First-principles data

orthorhombic CaScHf$_2$N$_4$ (calcium scandium hafnium nitride) in Imma / r²SCAN / electric field gradient (EFG) V$_{zz}$ at calcium nuclei: 1.11 ×10²¹ V/m² / EFG asymmetry parameter η at the Ca site: 0.35 / Ca NQCC (absolute value): 1.10 MHz / highest NQR transition frequency for Ca: 0.232 MHz / electric field gradient (EFG) V$_{zz}$ at scandium nuclei: 0.80 ×10²¹ V/m² / EFG asymmetry parameter η at the Sc site: 0.42
tetragonal RaPbBr$_4$ (radium lead bromide) in P4/mmm / r2SCAN+rVV10 / electric field gradient (EFG) V$_{zz}$ at radium nuclei: -6.96 ×10²¹ V/m² / EFG asymmetry parameter η at the Ra site: 0.00 / electric field gradient (EFG) V$_{zz}$ at lead nuclei: 1.24 ×10²¹ V/m² / EFG asymmetry parameter η at the Pb site: 0.00 / electric field gradient (EFG) V$_{zz}$ at bromine nuclei: 8.18 ×10²¹ V/m² / EFG asymmetry parameter η at the Br site: 0.94
H₆K₅Rb in #12 / r²SCAN / electric field gradient (EFG) V$_{zz}$ at rubidium nuclei: 0.25 ×10²¹ V/m² / EFG asymmetry parameter η at the Rb site: 0.91 / Rb NQCC (absolute value): 0.809 MHz / highest NQR transition frequency for Rb: 0.458 MHz
hexagonal Ce-Pt-Cd compound CePtCd in P$\bar{6}$2m / r²SCAN / electric field gradient (EFG) V$_{zz}$ at cadmium nuclei: 3.65 ×10²¹ V/m² / EFG asymmetry parameter η at the Cd site: 0.62
YbIrSi in Pnma / r²SCAN / electric field gradient (EFG) V$_{zz}$ at silicon nuclei: 2.08 ×10²¹ V/m² / EFG asymmetry parameter η at the Si site: 0.12
AgMnPuO6 in P-31c / r2SCAN+U / electric field gradient (EFG) V$_{zz}$ at oxygen nuclei: -7.03 ×10²¹ V/m² / EFG asymmetry parameter η at the O site: 0.38 / O NQCC (absolute value): 4.35 MHz / highest NQR transition frequency for O: 1.27 MHz
monoclinic Cu-Ag-Au compound Cu$_3$Ag$_2$Au$_4$ in C2/m / r²SCAN / electric field gradient (EFG) V$_{zz}$ at silver nuclei: 2.66 ×10²¹ V/m² / EFG asymmetry parameter η at the Ag site: 0.81
cubic ScGe$_3$ (scandium germanide) in Pm$\bar{3}$m / r²SCAN / electric field gradient (EFG) V$_{zz}$ at scandium nuclei: 0.00 ×10²¹ V/m² / electric field gradient (EFG) V$_{zz}$ at germanium nuclei: 10.2 ×10²¹ V/m² / EFG asymmetry parameter η at the Ge site: 0.00 / Ge NQCC (absolute value): 48.1 MHz / highest NQR transition frequency for Ge: 8.02 MHz
triclinic C$_{12}$H$_{10}$Br$_2$N$_2$Zn in P$\bar{1}$ / r2SCAN+rVV10 / electric field gradient (EFG) V$_{zz}$ at zinc nuclei: 2.49 ×10²¹ V/m² / EFG asymmetry parameter η at the Zn site: 0.55 / Zn NQCC (absolute value): 7.36 MHz / highest NQR transition frequency for Zn: 2.10 MHz
Rb2USCl5 in I4mm / r2SCAN+U / electric field gradient (EFG) V$_{zz}$ at rubidium nuclei: -1.60 ×10²¹ V/m² / EFG asymmetry parameter η at the Rb site: 0.05 / Rb NQCC (absolute value): 5.17 MHz / highest NQR transition frequency for Rb: 2.58 MHz / electric field gradient (EFG) V$_{zz}$ at sulfur nuclei: -0.62 ×10²¹ V/m² / EFG asymmetry parameter η at the S site: 0.00
rhombohedral La$_2$ZnZrO$_6$ (lanthanum zinc zirconium oxide) in R$\bar{3}$ / r²SCAN / electric field gradient (EFG) V$_{zz}$ at oxygen nuclei: -2.06 ×10²¹ V/m² / EFG asymmetry parameter η at the O site: 0.77 / O NQCC (absolute value): 1.27 MHz / highest NQR transition frequency for O: 0.350 MHz
Ag6V2O5(AsO4)2 in C2/c / r²SCAN / electric field gradient (EFG) V$_{zz}$ at vanadium nuclei: 8.78 ×10²¹ V/m² / EFG asymmetry parameter η at the V site: 0.37 / V NQCC (absolute value): 11.0 MHz / highest NQR transition frequency for V: 2.33 MHz / electric field gradient (EFG) V$_{zz}$ at arsenic nuclei: 2.25 ×10²¹ V/m² / EFG asymmetry parameter η at the As site: 0.71
monoclinic Rb$_3$Na$_2$NpO$_6$ (rubidium sodium neptunium oxide) in C2/m / r²SCAN / electric field gradient (EFG) V$_{zz}$ at sodium nuclei: 1.05 ×10²¹ V/m² / EFG asymmetry parameter η at the Na site: 0.36 / Na NQCC (absolute value): 2.64 MHz / highest NQR transition frequency for Na: 1.35 MHz / electric field gradient (EFG) V$_{zz}$ at neptunium nuclei: 2.92 ×10²¹ V/m² / EFG asymmetry parameter η at the Np site: 0.35
Zr3Ti2 in C2/c / r²SCAN / electric field gradient (EFG) V$_{zz}$ at titanium nuclei: -1.99 ×10²¹ V/m² / EFG asymmetry parameter η at the Ti site: 0.78 / Ti NQCC (absolute value): 11.9 MHz / highest NQR transition frequency for Ti: 2.38 MHz
orthorhombic Ba-Rh-Zn compound BaRhZn$_3$ in Imma / r²SCAN / electric field gradient (EFG) V$_{zz}$ at barium nuclei: -2.71 ×10²¹ V/m² / EFG asymmetry parameter η at the Ba site: 0.00 / Ba NQCC (absolute value): 15.4 MHz / highest NQR transition frequency for Ba: 7.72 MHz / electric field gradient (EFG) V$_{zz}$ at rhodium nuclei: 2.13 ×10²¹ V/m² / EFG asymmetry parameter η at the Rh site: 1
YCoIrSi2 in I-4m2 / r²SCAN / electric field gradient (EFG) V$_{zz}$ at silicon nuclei: -1.29 ×10²¹ V/m²
Fr2NaAs in P63/mmc / r2SCAN+rVV10 / electric field gradient (EFG) V$_{zz}$ at arsenic nuclei: 3.53 ×10²¹ V/m² / EFG asymmetry parameter η at the As site: 0.00 / As NQCC (absolute value): 26.5 MHz / highest NQR transition frequency for As: 13.3 MHz
Y$_{6}$MnSi$_{2}$S$_{14}$ in P3, no. 143 / r²SCAN / electric field gradient (EFG) V$_{zz}$ at manganese nuclei: -0.32 ×10²¹ V/m² / EFG asymmetry parameter η at the Mn site: 0.00 / Mn NQCC (absolute value): 2.53 MHz / highest NQR transition frequency for Mn: 0.760 MHz
orthorhombic CuYBaTeSe$_2$ in Cmcm / r2SCAN+rVV10 / electric field gradient (EFG) V$_{zz}$ at barium nuclei: 3.33 ×10²¹ V/m² / EFG asymmetry parameter η at the Ba site: 0.88 / Ba NQCC (absolute value): 19.0 MHz / highest NQR transition frequency for Ba: 10.7 MHz / electric field gradient (EFG) V$_{zz}$ at yttrium nuclei: -1.41 ×10²¹ V/m² / EFG asymmetry parameter η at the Y site: 0.55
orthorhombic Nb-Pd-Pt compound NbPd$_2$Pt in Pmmn / r²SCAN / electric field gradient (EFG) V$_{zz}$ at niobium nuclei: 4.20 ×10²¹ V/m² / EFG asymmetry parameter η at the Nb site: 0.64 / Nb NQCC (absolute value): 32.5 MHz / highest NQR transition frequency for Nb: 5.24 MHz
orthorhombic BaZnP$_{14}$ (barium zinc phosphide) in Pnma / r²SCAN / electric field gradient (EFG) V$_{zz}$ at barium nuclei: 6.48 ×10²¹ V/m² / EFG asymmetry parameter η at the Ba site: 0.80 / Ba NQCC (absolute value): 37.0 MHz / highest NQR transition frequency for Ba: 20.4 MHz / electric field gradient (EFG) V$_{zz}$ at zinc nuclei: -2.87 ×10²¹ V/m² / EFG asymmetry parameter η at the Zn site: 0.16
hexagonal Sr-Cu compound SrCu$_3$ in P6$_3$/mmc / r²SCAN / electric field gradient (EFG) V$_{zz}$ at strontium nuclei: -7.41 ×10²¹ V/m² / EFG asymmetry parameter η at the Sr site: 0.00 / Sr NQCC (absolute value): 54.6 MHz / highest NQR transition frequency for Sr: 9.10 MHz
orthorhombic Zr-V-Ga compound ZrVGa$_2$ in Pnma / r²SCAN / electric field gradient (EFG) V$_{zz}$ at zirconium nuclei: 5.40 ×10²¹ V/m² / EFG asymmetry parameter η at the Zr site: 0.61 / Zr NQCC (absolute value): 23.0 MHz / highest NQR transition frequency for Zr: 6.49 MHz / electric field gradient (EFG) V$_{zz}$ at vanadium nuclei: -2.38 ×10²¹ V/m² / EFG asymmetry parameter η at the V site: 0.65
Ta2FeNi in Amm2 / r²SCAN / electric field gradient (EFG) V$_{zz}$ at iron nuclei: 4.93 ×10²¹ V/m² / EFG asymmetry parameter η at the Fe site: 0.49 / electric field gradient (EFG) V$_{zz}$ at nickel nuclei: 4.45 ×10²¹ V/m² / EFG asymmetry parameter η at the Ni site: 0.42 / Ni NQCC (absolute value): 17.4 MHz / highest NQR transition frequency for Ni: 8.97 MHz
trigonal AgMgIrCl$_6$ (silver magnesium iridium chloride) in P$\bar{3}$1c / r²SCAN / electric field gradient (EFG) V$_{zz}$ at silver nuclei: -2.34 ×10²¹ V/m² / EFG asymmetry parameter η at the Ag site: 0.00 / electric field gradient (EFG) V$_{zz}$ at magnesium nuclei: 0.34 ×10²¹ V/m² / EFG asymmetry parameter η at the Mg site: 0.00 / Mg NQCC (absolute value): 1.62 MHz / highest NQR transition frequency for Mg: 0.485 MHz
rhombohedral ZrCo$_3$B$_2$ (zirconium cobalt boride) in R$\bar{3}$m / r²SCAN / electric field gradient (EFG) V$_{zz}$ at boron nuclei: -0.71 ×10²¹ V/m² / EFG asymmetry parameter η at the B site: 0.53 / B NQCC (absolute value): 0.696 MHz / highest NQR transition frequency for B: 0.364 MHz
tetragonal BaScP (barium scandium phosphide) in P4/nmm / r2SCAN+rVV10 / electric field gradient (EFG) V$_{zz}$ at barium nuclei: -5.44 ×10²¹ V/m² / EFG asymmetry parameter η at the Ba site: 0.00 / Ba NQCC (absolute value): 31.0 MHz / highest NQR transition frequency for Ba: 15.5 MHz / electric field gradient (EFG) V$_{zz}$ at scandium nuclei: 0.14 ×10²¹ V/m² / EFG asymmetry parameter η at the Sc site: 0.00
trigonal Y$_4$C (yttrium carbide) in P$\bar{3}$m1 / r²SCAN / electric field gradient (EFG) V$_{zz}$ at carbon nuclei: 0.51 ×10²¹ V/m² / EFG asymmetry parameter η at the C site: 0.00
trigonal KCaCeBr$_6$ (potassium calcium cerium bromide) in P$\bar{3}$1c / r2SCAN+U / electric field gradient (EFG) V$_{zz}$ at potassium nuclei: 0.022 ×10²¹ V/m² / EFG asymmetry parameter η at the K site: 0.00 / K NQCC (absolute value): 0.032 MHz / highest NQR transition frequency for K: 0.016 MHz / electric field gradient (EFG) V$_{zz}$ at calcium nuclei: 0.125 ×10²¹ V/m² / EFG asymmetry parameter η at the Ca site: 0.00
orthorhombic SrGa$_2$AlGe (strontium gallium aluminum germanide) in Imm2 / r²SCAN / electric field gradient (EFG) V$_{zz}$ at strontium nuclei: -1.00 ×10²¹ V/m² / EFG asymmetry parameter η at the Sr site: 0.60 / Sr NQCC (absolute value): 7.38 MHz / highest NQR transition frequency for Sr: 1.19 MHz / electric field gradient (EFG) V$_{zz}$ at aluminum nuclei: -1.34 ×10²¹ V/m² / EFG asymmetry parameter η at the Al site: 0.30
Sr2CuPuS5 in Cmc21 / r²SCAN / electric field gradient (EFG) V$_{zz}$ at copper nuclei: -5.39 ×10²¹ V/m² / EFG asymmetry parameter η at the Cu site: 0.80 / Cu NQCC (absolute value): 28.7 MHz / highest NQR transition frequency for Cu: 15.8 MHz
rhombohedral La-Rh-Ir-Au compound La$_8$RhIr$_3$Au$_3$ in R$\bar{3}$m / r²SCAN / electric field gradient (EFG) V$_{zz}$ at rhodium nuclei: -2.20 ×10²¹ V/m² / EFG asymmetry parameter η at the Rh site: 0.00